Computed values

crystal & space group & system & method & remark & result \\
\hline
X2-yttrium oxyorthosilicate & - & electron transport & HSE06 with spin–orbit coupling & - & Seebeck coefficient at 600 K (doping 1e+18 per cm³) -510 μV/K; Seebeck coefficient at 600 K (doping 1e+19 per cm³) -314 μV/K; Seebeck coefficient at 600 K (doping 1e+20 per cm³) -136 μV/K; Seebeck coefficient at 600 K (doping 1e+21 per cm³) -32 μV/K \\
cubic SrF2 & Fm-3m & - & r²SCAN & - & mean linear thermal expansion (1000 K) 19.4 ppm/K \\
NiZrTe$_2$ & Cmce, orthorhombic & - & r²SCAN+rVV10 & - & mean Bader basin volume (Ni) 13.6 Å³; mean Bader basin volume (Zr) 14.5 Å³; mean Bader basin volume (Te) 35.4 Å³ \\
UIrAl & P-62m, hexagonal & - & r²SCAN & - & field gradient Vzz (Al) -1.64 ×10²¹ V/m²; field gradient's asymmetry (Al) 0.69; quadrupole coupling size (Al) 5.80 MHz; highest NQR line (Al) 1.62 MHz \\
BiRhSe & P2$_1$3, cubic & O$_{\mathrm{Se}}$, at the allowed chemical potentials that minimize its formation energy & r²SCAN with HSE06 band edges & - & formation energy with Fermi level in mid gap 1.53 eV \\
Sr$_3$PtIn & C2/m, monoclinic & - & r²SCAN & - & absorption of a small sphere in water (400 to 700 nm) 34 μm²/μm³; absorption of a small sphere in water (700 to 1350 nm) 7.6 μm²/μm³ \\
V$_3$Zn$_4$ & P6$_3$/m, hexagonal & - & r²SCAN & The state that began with all its spins parallel has moments of quite other sizes, and lies 44 meV per spin above this order in r2SCAN, which is far less than in the model. So its spins don't follow the model, and none of these values can be relied on & mean spins with what they induce (V) 1.54 μB \\
Hg$_3$BeS$_4$ & I-42m, tetragonal & - & r²SCAN & - & electronic permittivity by r2SCAN 7.93 \\
Rb$_3$Ce(BO$_3$)$_2$ & P-3m1, trigonal & - & HSE06 & - & computed least direct gap 2.82 eV \\
CaFeAs$_2$ & P2$_1$/m, monoclinic & double counting: fixed, kelvin: 600 & PBEsol+DMFT at 600 K with a fixed double counting & - & magnetic ions' share of the states at the poorer edge of the gap by DMFT, taken as 0 if there is no gap or a wide band sets it 0.00 % \\
Ce1 Cl8 K1 Na2 & P2/m & - & HSE06 & - & computed band gap 1.82 eV \\
Lu$_2$CoGa$_3$ & P-3m1, trigonal & - & r²SCAN & - & states at the Fermi level per eV per atom of its element (Lu 5d) 0.35; states at the Fermi level per eV per atom of its element (Lu 4f) 0.002; states at the Fermi level per eV per atom of its element (Co 3d) 0.49; states at the Fermi level per eV per atom of its element (Ga 4s) 0.014; states at the Fermi level per eV per atom of its element (Ga 4p) 0.11 \\